Computed values

| formula | symmetry | system | experiment | theory | remark | result |
|---|---|---|---|---|---|---|
| wurtzite ZnTe | - | Zn_{i} center | - | DD-RSH-CAM | - | ε(+/2+) − E_v 0.69 eV; E_c − ε(+/2+) 2.15 eV; ε(0/+) − E_v 1.39 eV; E_c − ε(0/+) 1.44 eV |
| CaZnO2 | Pna21 | Li on Zn's site, in the growth that favours it most | - | r²SCAN with HSE06 band edges | - | ΔH_f (E_F = E_VBM + E_g/2) 0.61 eV |
| lanthanum neodymium zirconium oxide (LaNdZr2O7) | Imma | temperature: 300 | - | r2SCAN | - | r2SCAN-BTE phonon thermal conductivity at 300 K, maximised over all directions 1.45 W/(m·K); isotope-pure κ_ph at T = 300 K, averaged over directions (BTE, r2SCAN) 1.36 W/(m·K); relative weight of four-phonon processes in the scattering of heat-conducting phonons at 300 K (r2SCAN Boltzmann transport) 21.6 %; thermal-conductivity-weighted median phonon mean free path at 300 K from r2SCAN BTE calculations 2.2 nm; κ_ph,a (300 K, r2SCAN BTE) 1.30 W/(m·K); κ_L along b at 300 K (r2SCAN, phonon BTE) 1.45 W/(m·K) |
| V2Ni9Ag | P4/mmm | - | - | r2SCAN | - | optical dielectric constant (real part, 633 nm) -12; ε_2 at 633 nm 44 |
| barium strontium oxide (Ba3Sr4O7) | Immm | K_{Ba} center, crystallographic site 4i, (x, y, z) = (0, 0, 0.15) | - | r²SCAN with HSE06 band edges | further charges may be stable | ZPL energy for electron capture by the 0 charge state 3.29 eV; reorganisation energy λ for electron capture by a centre of charge 0 0.76 eV; average vibrational quantum for electron capture by a centre of charge 0 41 meV; HR factor S, lower limit (e⁻ capture, charge state 0) 18.5; classical energy barrier to non-radiative electron capture by the defect in charge state 0 2.11 eV; photoluminescence peak energy for radiative recombination of a conduction-band electron with the defect in charge state 0 2.53 eV |
| calcium iron aluminum oxide (Ca2FeAlO5) | Ima2 | - | - | r²SCAN+U | - | magnetic moment 0.00 μ_B/atom |
| SiGeO4 | I-4 | - | - | HSE06 | - | V/N 15.8 Å³/atom |
| BaPaBr6 | C2/m | - | - | r²SCAN+rVV10 | - | avg. Bader charge (Ba) 1.60 e; avg. Bader charge (Pa) 2.33 e; avg. Bader charge (Br) -0.66 e |
| intermetallic ScTiMn4 | F-43m | -1% (111) biaxial strain | - | PET-OMat-S (machine-learned potential) | - | lowest zone-center optical phonon frequency (negative if imaginary) 167.8 cm^-1 |
| K3TaSeTe3 | R3m | +1.6% strain applied along the [1-100] axis | - | HSE06 | - | V/N 38.7 Å³/atom |
| Au3SbS3 | R3c | S vacancy | - | r²SCAN with HSE06 band edges | further charges may be stable | reorganisation energy λ for electron capture by a centre of charge +2 0.27 eV; average vibrational quantum for electron capture by a centre of charge +2 15 meV; HR factor S, lower limit (e⁻ capture, charge state +2) 18.5 |
| intermetallic La3Pd2Al4 | C2/m | - | - | r2SCAN | - | bare intraband plasma frequency ħω_p 2.93 eV; lowest of the three principal unscreened plasma energies 2.68 eV; energy of the lowest plasmon mode 12.28 eV; plasmonic figure of merit −ε′/ε″ at 633 nm 0.32; solar absorptance α_s (opaque) 39 %; T_vis of a 10 nm film 28 % |
| CuGaGeTe4 | I-4 | - | - | r²SCAN shifted to the HSE06 gap + SOC | - | zero-frequency electronic refractive index 3.47; electronic contribution to the dielectric constant 12.0; 589 nm refractive index 3.82; long-wavelength birefringence 0.048; birefringence at 589 nm 0.152; direct absorption onset at α = 1 μm⁻¹ 1.13 eV |
| Sc2(CN2)3 | R-3c | V_{N} center, equilibrated with the crystal's decomposition phases | - | r²SCAN with HSE06 band edges | further charges may be stable | ΔH_f (E_F = E_VBM + E_g/2) 1.94 eV |
| Cu6Hg3As4S12 | R3 | N_{S} center, 9b site (0.11, 0.34, 0.72) | - | r²SCAN with HSE06 band edges | - | ε(-/0) − E_v 0.04 eV; E_c − ε(-/0) 1.21 eV |
| Sc2Mn2C3 | C2/m | - | - | r2SCAN | - | shear modulus 90.8 GPa; Young's modulus E 227 GPa; Poisson ratio (ν) 0.25; density 4.76 g/cm^3; hydrostatic bulk modulus 152 GPa; universal anisotropy index (5G_V/G_R + K_V/K_R − 6) 0.21 |
| Fe5B2P | I4/mcm | - | - | r2SCAN | - | closest B–B contact distance 1.81 Å; shortest Fe–B bond length 2.15 Å; shortest Fe–P bond length 2.34 Å |
| magnesium titanium hydride (Mg7TiH16) | Fm-3m | - | - | r2SCAN | - | avg. Bader charge (Mg) 1.71 e; avg. Bader charge (Ti) 1.47 e; avg. Bader charge (H) -0.84 e |
| intermetallic Y3Pt | Cmcm | - | - | r2SCAN | - | intraband plasma frequency 2.18 eV; root-mean-square Fermi velocity 2.20 ×10⁵ m/s; product of resistivity and mean free path 25.0 ×10⁻¹⁶ Ω m²; smallest intraband plasma frequency 1.50 eV; largest intraband plasma frequency 2.60 eV; ρλ along the most favorable axis 19.2 ×10⁻¹⁶ Ω m² |
| strontium plutonium oxide (Sr3PuO6) | R-3 | - | Sr3PuO6 (phase not stated): formation enthalpy -3042.1 kJ/mol (single crystal, 298.15 K) | r2SCAN | - | ΔE_f -3.07 eV/atom |
| silver indium tin telluride (Ag2InSnTe4) | I-42m | Ti_{Sn} center, site fraction 1/4 | - | PBEsol | - | D(E) averaged from about 0.4 eV below to about 0.4 eV above E_F 0.287 states/eV per atom; spin polarization around the Fermi energy 15.39 %; total spin magnetic moment of the cell 0.888 μ_B; max. atomic spin moment m_s 0.688 μ_B |
| WReS3Te | P3m1 | +3.38% shear strain between [0001] and [1-100] | - | r²SCAN+D3(BJ) | - | lowest zone-center optical phonon frequency (negative if imaginary) 18.12 cm^-1 |
| bismuth chromium selenide (Bi6Cr5Se16) | P-1 | - | - | HSE06 | - | calculated band gap 0.00 eV |
| Mg2SiSe4 | Pnma | - | - | r2SCAN | - | rms displacement of Se along the a axis at 298 K 0.101 Å; rms vibrational amplitude of Se in the b direction at 298 K 0.102 Å; root mean square atomic displacement (Se, ∥ c, 298 K) 0.092 Å |